Within SevenNet-l3i5 (machine-learned potential), SrPbCdO<sub>2</sub>Br<sub>2</sub> in Cm, #8 is found to have a shear modulus (Hill average) of 13.95 GPa, a Young's modulus (Hill average) of 36.64 GPa, a Poisson's ratio (Hill average) of 0.313, a longitudinal speed of sound in a polycrystal of 2.958 km/s, a transverse speed of sound in a polycrystal of 1.543 km/s and an elastic Debye temperature of 177.6 K. Within SevenNet-0+D3(BJ) (machine-learned potential), Bi<sub>3</sub>SbO<sub>4</sub>F<sub>4</sub> in Cm, #8 is found to have a shear modulus (Hill average) of 32.94 GPa, a Young's modulus (Hill average) of 80.68 GPa and a Poisson's ratio (Hill average) of 0.225. ordered ScSi<sub>1.5</sub>Ge<sub>0.5</sub> in R-3m, #166 was studied in MACE-MPA-0 (machine-learned potential) (remark: doubtful: the cell is unstable against strain in DFT), where its shear modulus (Hill average) equals 26.49 GPa, its Young's modulus (Hill average) equals 71.30 GPa, its elastic constant C11 equals 136.5 GPa, its elastic constant C12 equals 68.91 GPa, its elastic constant C13 equals 62.46 GPa and its elastic constant C33 equals 75.38 GPa. ScTaMoIr in F-43m (on the lattice of TiTaMoIr) was studied in PET-OMat-S (machine-learned potential), where its shear modulus (Hill average) equals 97.49 GPa, its Young's modulus (Hill average) equals 257.6 GPa, its elastic constant C11 equals 395.8 GPa, its elastic constant C12 equals 162.1 GPa, its elastic constant C44 equals 86.37 GPa and its Poisson's ratio (Hill average) equals 0.321.